W₅Mo₆Al (No. 71); DFT-r2SCAN; reflectivity for light of wavelength 450 nm 53 %; reflectivity for light of wavelength 550 nm 57 %; reflectivity for light of wavelength 633 nm 59 %; reflectivity for light of wavelength 650 nm 59 %
In₇GaBi₄ (No. 12); r2SCAN+rVV10; CIELAB lightness L* 86; CIE a* 2; b* 1; CIELAB chroma C* 2
X1-La₂SiO₅; DFT-r2SCAN; energy above hull (E_hull) 66 meV/atom; cohesive energy (E_coh) 6.88 eV/atom; calculated density 5.43 g/cm^3
Ca₂MgIn₆ (No. 164); DFT-r2SCAN; avg. Bader vol. (Ca) 16.5 Å3; avg. Bader vol. (Mg) 8.0 Å3; avg. Bader vol. (In) 32.8 Å3